Ca4Sb3 (I-43d) was studied in r2SCAN+rVV10, where its energy above the hull (EAH) equals 25 meV atom⁻¹, its E_coh per atom equals 3.65 eV per atom, its DOS at the Fermi level equals 0.74 per eV per atom, its γ_bare equals 12.18 mJ/(mol K²), its crystallographic density Dx equals 4.17 g/cm³ and its E_form (SOC) equals -1.192 eV per atom.

Within r²SCAN, La2IrGe2 (C2/m) is found to have an energy above the hull (EAH) of 19 meV atom⁻¹, an E_coh per atom of 5.48 eV per atom, a DOS at the Fermi level of 0.65 per eV per atom, a γ_bare of 7.65 mJ/(mol K²), a crystallographic density Dx of 8.56 g/cm³ and an E_form (SOC) of -0.932 eV per atom.

Within r²SCAN, Zr₂RhGa₃ (Cm) is found to have an energy above the hull (EAH) of 61 meV atom⁻¹, an E_coh per atom of 4.95 eV per atom, a DOS at the Fermi level of 0.59 per eV per atom, a γ_bare of 8.28 mJ/(mol K²) and a crystallographic density Dx of 7.92 g/cm³.

ScHfFe₂Al₄ (Pm) was studied in r²SCAN, where its energy above the hull (EAH) equals 101 meV atom⁻¹, its E_coh per atom equals 4.59 eV per atom, its DOS at the Fermi level equals 0.51 per eV per atom, its γ_bare equals 9.60 mJ/(mol K²), its crystallographic density Dx equals 5.71 g/cm³ and its E_form (SOC) equals -0.328 eV per atom.

Within r²SCAN, Ta₃CoRu₂ (Cmmm) is found to have an energy above the hull (EAH) of 59 meV atom⁻¹, an E_coh per atom of 7.16 eV per atom, a DOS at the Fermi level of 0.73 per eV per atom, a γ_bare of 10.26 mJ/(mol K²), a crystallographic density Dx of 14.54 g/cm³ and an E_form (SOC) of -0.307 eV per atom.

PdTe4 (Pmna) was studied in r2SCAN+rVV10, where its energy above the hull (EAH) equals 69 meV atom⁻¹, its E_coh per atom equals 3.03 eV per atom, its DOS at the Fermi level equals 0.38 per eV per atom, its γ_bare equals 4.40 mJ/(mol K²), its crystallographic density Dx equals 7.29 g/cm³ and its E_form (SOC) equals -0.140 eV per atom.

Within r²SCAN, VFe4Pd15 (P4/mmm) is found to have an energy above the hull (EAH) of 7 meV atom⁻¹, an E_coh per atom of 4.42 eV per atom, a DOS at the Fermi level of 0.52 per eV per atom, a γ_bare of 24.6 mJ/(mol K²) and a crystallographic density Dx of 10.78 g/cm³.

Within r²SCAN, Zr₂RhIr (Cmcm) is found to have an energy above the hull (EAH) of 0.0 meV atom⁻¹, an E_coh per atom of 6.93 eV per atom, a DOS at the Fermi level of 0.37 per eV per atom, a γ_bare of 3.52 mJ/(mol K²), a crystallographic density Dx of 10.86 g/cm³ and an E_form (SOC) of -0.939 eV per atom.

Ba₆Pd₂Ga (Fmmm) was studied in r2SCAN+rVV10, where its energy above the hull (EAH) equals 51 meV atom⁻¹, its E_coh per atom equals 3.15 eV per atom, its DOS at the Fermi level equals 0.63 per eV per atom, its γ_bare equals 13.41 mJ/(mol K²) and its crystallographic density Dx equals 5.08 g/cm³.

La₄Co₃Ge₈ (Pmm2) was studied in r²SCAN, where its energy above the hull (EAH) equals 26 meV atom⁻¹, its E_coh per atom equals 4.72 eV per atom, its DOS at the Fermi level equals 0.49 per eV per atom, its γ_bare equals 17.4 mJ/(mol K²) and its crystallographic density Dx equals 7.10 g/cm³.

Ba2AgZn2 (Amm2) was studied in r²SCAN, where its energy above the hull (EAH) equals 66 meV atom⁻¹, its E_coh per atom equals 2.15 eV per atom, its DOS at the Fermi level equals 0.61 per eV per atom, its γ_bare equals 7.25 mJ/(mol K²) and its crystallographic density Dx equals 5.49 g/cm³.

Within r²SCAN, Zr₂PdPtCu₂Al₂ (P-4m2) is found to have an energy above the hull (EAH) of 51 meV atom⁻¹, an E_coh per atom of 5.23 eV per atom, a DOS at the Fermi level of 0.37 per eV per atom, a γ_bare of 7.04 mJ/(mol K²), a crystallographic density Dx of 8.70 g/cm³ and an E_form (SOC) of -0.706 eV per atom.